Na3Ca2NbSe6 (sodium calcium niobium selenide) [C2/m, #12] by r2SCAN+rVV10 → n-type DOS effective mass 1.8 m₀, effective density of states for electrons at T = 300 K 6.1e+19 cm⁻³, energy separation between the two lowest conduction bands 0.14 eV, hole effective mass 0.72 m₀, DOS effective mass m*_DOS (holes) 1.2 m₀, effective density of states in the valence band at 300 K 3.3e+19 cm⁻³
LiAg2ScF6 (lithium silver scandium fluoride) [P21/c, #14] by r2SCAN → n-type DOS effective mass 0.53 m₀, effective density of states for electrons at T = 300 K 9.7e+18 cm⁻³, energy separation between the two lowest conduction bands 2.33 eV, hole effective mass 27 m₀, DOS effective mass m*_DOS (holes) 33 m₀, effective density of states in the valence band at 300 K 4.8e+21 cm⁻³
K2Pd3Se4 (potassium palladium selenide) [Fddd, #70] by r2SCAN+rVV10 → n-type DOS effective mass 2.2 m₀, effective density of states for electrons at T = 300 K 8e+19 cm⁻³, energy separation between the two lowest conduction bands 0.20 eV, hole effective mass 1.8 m₀, DOS effective mass m*_DOS (holes) 2.8 m₀, effective density of states in the valence band at 300 K 1.2e+20 cm⁻³
V2O3F [Amm2, #38] by r2SCAN+U → n-type DOS effective mass 3.3 m₀, effective density of states for electrons at T = 300 K 1.5e+20 cm⁻³, energy separation to the next conduction band of the same spin 0.61 eV, spin splitting between the conduction band edges 1.34 eV, hole effective mass 2.2 m₀, DOS effective mass m*_DOS (holes) 1.5 m₀
FeAsO4 [P3121, #152] by r2SCAN+U → n-type DOS effective mass 22 m₀, effective density of states for electrons at T = 300 K 2.6e+21 cm⁻³, energy separation to the next conduction band of the same spin 0.00 eV, hole effective mass 6.4 m₀, DOS effective mass m*_DOS (holes) 7.5 m₀, effective density of states in the valence band at 300 K 5.2e+20 cm⁻³
Cs2TlTaO4 (cesium thallium tantalum oxide) [Imm2, #44] by r2SCAN → n-type DOS effective mass 2.5 m₀, effective density of states for electrons at T = 300 K 1e+20 cm⁻³, energy separation between the two lowest conduction bands 0.56 eV, hole effective mass 2.1 m₀, DOS effective mass m*_DOS (holes) 3.3 m₀, effective density of states in the valence band at 300 K 1.5e+20 cm⁻³
CsLaCuO3 (cesium lanthanum copper oxide) [C2/m, #12] by r2SCAN → n-type DOS effective mass 6.8 m₀, effective density of states for electrons at T = 300 K 4.5e+20 cm⁻³, energy separation to the next conduction band of the same spin 0.00 eV, hole effective mass 0.83 m₀, DOS effective mass m*_DOS (holes) 5.3 m₀, effective density of states in the valence band at 300 K 3e+20 cm⁻³
GaNb3(PO4)6 [R3] by r2SCAN → n-type DOS effective mass 6.8 m₀, effective density of states for electrons at T = 300 K 4.4e+20 cm⁻³, energy separation between the two lowest conduction bands 0.00 eV, hole effective mass 10 m₀, DOS effective mass m*_DOS (holes) 15 m₀, effective density of states in the valence band at 300 K 1.5e+21 cm⁻³
Sr2YUO6 (strontium yttrium uranium oxide) [P21/c, #14] by r2SCAN+U → n-type DOS effective mass 2.1 m₀, effective density of states for electrons at T = 300 K 7.8e+19 cm⁻³, energy separation to the next conduction band of the same spin 0.00 eV, spin splitting between the conduction band edges 0.17 eV, DOS effective mass m*_DOS (holes) 29 m₀, effective density of states in the valence band at 300 K 4e+21 cm⁻³
FrMoBr6 (francium molybdenum bromide) [C2/c, #15] by r2SCAN+U+rVV10 → n-type DOS effective mass 1.2 m₀, effective density of states for electrons at T = 300 K 3.1e+19 cm⁻³, energy separation to the next conduction band of the same spin 0.00 eV, spin splitting between the conduction band edges 1.42 eV, hole effective mass 2.6 m₀, DOS effective mass m*_DOS (holes) 1.7 m₀
Ga2SnSe4 [Cccm] by r2SCAN+rVV10 → n-type DOS effective mass 0.86 m₀, effective density of states for electrons at T = 300 K 2e+19 cm⁻³, energy separation between the two lowest conduction bands 0.20 eV, hole effective mass 0.45 m₀, DOS effective mass m*_DOS (holes) 0.80 m₀, effective density of states in the valence band at 300 K 1.8e+19 cm⁻³
Ba2Pb3O8 [C2/m] by r2SCAN → n-type DOS effective mass 0.42 m₀, effective density of states for electrons at T = 300 K 6.9e+18 cm⁻³, energy separation between the two lowest conduction bands 2.33 eV, hole effective mass 3.1 m₀, DOS effective mass m*_DOS (holes) 5.7 m₀, effective density of states in the valence band at 300 K 3.4e+20 cm⁻³
K2LiNp3S8 (potassium lithium neptunium sulfide) [P1, #1] by r2SCAN+rVV10 → n-type DOS effective mass 5.1 m₀, effective density of states for electrons at T = 300 K 2.9e+20 cm⁻³, energy separation to the next conduction band of the same spin 0.16 eV, spin splitting between the conduction band edges 1.08 eV, hole effective mass 4.5 m₀, DOS effective mass m*_DOS (holes) 2.5 m₀
Sr2AlHO3 [I4mm, #107] by r2SCAN → n-type DOS effective mass 6.0 m₀, effective density of states for electrons at T = 300 K 3.7e+20 cm⁻³, energy separation between the two lowest conduction bands 1.15 eV, hole effective mass 1.3 m₀, DOS effective mass m*_DOS (holes) 3.2 m₀, effective density of states in the valence band at 300 K 1.4e+20 cm⁻³
CoF3 (cobalt fluoride) [I4/mcm, #140] by r2SCAN+U → n-type DOS effective mass 34 m₀, effective density of states for electrons at T = 300 K 5e+21 cm⁻³, energy separation to the next conduction band of the same spin 0.00 eV, hole effective mass 15 m₀, DOS effective mass m*_DOS (holes) 24 m₀, effective density of states in the valence band at 300 K 3e+21 cm⁻³
Na2Pb(SeO4)2 [R-3m, #166] by r2SCAN → n-type DOS effective mass 0.70 m₀, effective density of states for electrons at T = 300 K 1.5e+19 cm⁻³, energy separation between the two lowest conduction bands 0.52 eV, hole effective mass 2.3 m₀, DOS effective mass m*_DOS (holes) 9.1 m₀, effective density of states in the valence band at 300 K 6.9e+20 cm⁻³